Q: What does DFT (r2SCAN) give for Li2CePrO2Te2 (P4mm)?
A: The ΔE_f is -2.42 eV per atom.

Task: estimate the r2SCAN+rVV10 result for Cu2ZnSI2 (Cmc2_1).
Answer: ΔE_f -0.41 eV per atom

Task: estimate the r2SCAN+rVV10 result for GaGeSe (R-3m).
Answer: ΔE_f -0.44 eV per atom

Q: What does DFT (r2SCAN) give for Fe2PdPt4Cu (P4mm)?
A: The ΔE_f is -0.24 eV per atom.

Task: estimate the DFT (r2SCAN) result for Li3Sc2HfS6 (C2/m).
Answer: ΔE_f -1.91 eV per atom

Task: estimate the DFT (r2SCAN) result for Tm2Co2Al (Immm).
Answer: ΔE_f -0.35 eV per atom

Task: estimate the r2SCAN+rVV10 result for ScAsS (P4/nmm).
Answer: ΔE_f -1.56 eV per atom

Q: What does HSEsol give for InGaTe2 (I4/mcm)?
A: The ΔE_f is -0.35 eV per atom.